Computed values

Q: What does DFT (r2SCAN) give for α-Cu7PSe6?
A: The electric field gradient Vzz at P is 0.21 ×10²¹ V/m² and the P-site field-gradient asymmetry parameter is 0.51.

Q: What does DFT (r2SCAN) give for SrMn2PN2 (P21)?
A: The electric field gradient Vzz at Sr is 7.15 ×10²¹ V/m², the Sr-site field-gradient asymmetry parameter is 0.47, the modulus of the strontium nuclear quadrupole coupling e²Qq/h is 52.7 MHz, the highest NQR transition frequency for Sr is 8.62 MHz, the electric field gradient Vzz at P is -3.53 ×10²¹ V/m² and the P-site field-gradient asymmetry parameter is 0.58.

Task: estimate the DFT (r2SCAN) result for ScNiRuAl (Pmmm).
Answer: electric field gradient Vzz at Al -1.99 ×10²¹ V/m², Al-site field-gradient asymmetry parameter 0.23, modulus of the aluminum nuclear quadrupole coupling e²Qq/h 7.05 MHz and highest NQR transition frequency for Al 2.09 MHz

Q: What does DFT (r2SCAN) give for PtAuZn2 (Cmmm)?
A: The electric field gradient Vzz at Zn is -3.50 ×10²¹ V/m², the Zn-site field-gradient asymmetry parameter is 0.60, the modulus of the zinc nuclear quadrupole coupling e²Qq/h is 10.3 MHz and the highest NQR transition frequency for Zn is 2.92 MHz.

Q: What does DFT (r2SCAN) give for FeCu6Zn5 (Cmmm)?
A: The electric field gradient Vzz at Fe is 2.45 ×10²¹ V/m² and the Fe-site field-gradient asymmetry parameter is 0.30.

Q: What does r²SCAN+rVV10 give for CsRb2AuO2 (Pnma)?
A: The electric field gradient Vzz at Cs is -9.42 ×10²¹ V/m², the Cs-site field-gradient asymmetry parameter is 0.48, the modulus of the cesium nuclear quadrupole coupling e²Qq/h is 0.782 MHz, the highest NQR transition frequency for Cs is 0.163 MHz, the electric field gradient Vzz at Rb is 8.87 ×10²¹ V/m² and the Rb-site field-gradient asymmetry parameter is 0.66.

Task: estimate the DFT (r2SCAN) result for Mg3InGa7 (Cmcm).
Answer: electric field gradient Vzz at In 3.99 ×10²¹ V/m², In-site field-gradient asymmetry parameter 0.52, modulus of the indium nuclear quadrupole coupling e²Qq/h 74.5 MHz and highest NQR transition frequency for In 12.1 MHz

Task: estimate the DFT (r2SCAN) result for Ca3P2S8 (P-3m1).
Answer: electric field gradient Vzz at P 0.023 ×10²¹ V/m² and P-site field-gradient asymmetry parameter 0.00

Q: What does DFT (r2SCAN) give for LaCF (C2/m)?
A: The electric field gradient Vzz at La is -6.57 ×10²¹ V/m², the La-site field-gradient asymmetry parameter is 0.47, the modulus of the lanthanum nuclear quadrupole coupling e²Qq/h is 32.7 MHz, the highest NQR transition frequency for La is 6.85 MHz, the electric field gradient Vzz at C is -4.62 ×10²¹ V/m² and the C-site field-gradient asymmetry parameter is 0.00.

Q: What does DFT (r2SCAN) give for Rh2VGe (Cmcm)?
A: The electric field gradient Vzz at Rh is -2.99 ×10²¹ V/m², the Rh-site field-gradient asymmetry parameter is 0.37, the electric field gradient Vzz at V is 0.88 ×10²¹ V/m², the V-site field-gradient asymmetry parameter is 0.35, the modulus of the vanadium nuclear quadrupole coupling e²Qq/h is 1.11 MHz and the highest NQR transition frequency for V is 0.235 MHz.

Q: What does DFT (r2SCAN) give for La3MgN3 (P4/mmm)?
A: The electric field gradient Vzz at Mg is -3.23 ×10²¹ V/m², the Mg-site field-gradient asymmetry parameter is 0.00, the modulus of the magnesium nuclear quadrupole coupling e²Qq/h is 15.5 MHz and the highest NQR transition frequency for Mg is 4.66 MHz.

Task: estimate the DFT (r2SCAN) result for Ca2Rh2Si (C2/c).
Answer: electric field gradient Vzz at Ca -3.99 ×10²¹ V/m², Ca-site field-gradient asymmetry parameter 0.99, modulus of the calcium nuclear quadrupole coupling e²Qq/h 3.94 MHz, highest NQR transition frequency for Ca 0.755 MHz, electric field gradient Vzz at Rh -13.5 ×10²¹ V/m² and Rh-site field-gradient asymmetry parameter 0.22

Task: estimate the DFT (r2SCAN) result for CrRu2Ir5 (Fmm2).
Answer: electric field gradient Vzz at Cr 0.59 ×10²¹ V/m², Cr-site field-gradient asymmetry parameter 0.84, modulus of the chromium nuclear quadrupole coupling e²Qq/h 2.14 MHz and highest NQR transition frequency for Cr 1.19 MHz

Q: What does DFT (r2SCAN) give for Cr2ZrSe4 (C2/m)?
A: The electric field gradient Vzz at Cr is -0.46 ×10²¹ V/m², the Cr-site field-gradient asymmetry parameter is 0.54, the modulus of the chromium nuclear quadrupole coupling e²Qq/h is 1.65 MHz, the highest NQR transition frequency for Cr is 0.867 MHz, the electric field gradient Vzz at Zr is -2.47 ×10²¹ V/m² and the Zr-site field-gradient asymmetry parameter is 0.63.

Q: What does DFT (r2SCAN) give for SrZnPF (P4/nmm)?
A: The electric field gradient Vzz at Sr is 1.35 ×10²¹ V/m², the Sr-site field-gradient asymmetry parameter is 0.00, the modulus of the strontium nuclear quadrupole coupling e²Qq/h is 9.97 MHz, the highest NQR transition frequency for Sr is 1.66 MHz, the electric field gradient Vzz at Zn is -0.57 ×10²¹ V/m² and the Zn-site field-gradient asymmetry parameter is 0.00.

Q: What does DFT (r2SCAN) give for Ca2Ni2Sn3 (C2/m)?
A: The electric field gradient Vzz at Ca is -1.77 ×10²¹ V/m², the Ca-site field-gradient asymmetry parameter is 0.57, the modulus of the calcium nuclear quadrupole coupling e²Qq/h is 1.75 MHz, the highest NQR transition frequency for Ca is 0.361 MHz, the electric field gradient Vzz at Ni is 3.22 ×10²¹ V/m² and the Ni-site field-gradient asymmetry parameter is 0.98.